First-principles data

- monoclinic NiMg2N2 (#12): PBEsol+DMFT electronic heat capacity coefficient γ 0.495 mJ/(mol K²)
- tetragonal Cu2RhTa (#119): PBEsol+DMFT electronic heat capacity coefficient γ 5.852 mJ/(mol K²)
- tetragonal Sn4Fe (#124): PBEsol+DMFT (remark: doubtful: the k-mesh, or the interpolation on it, may be too coarse) electronic heat capacity coefficient γ 6.720 mJ/(mol K²)
- tetragonal ZnPdLa2As2O2 (#115), +2.4% biaxial strain in the (110) plane, other dimensions held: PBEsol+DMFT electronic heat capacity coefficient γ 10.416 mJ/(mol K²)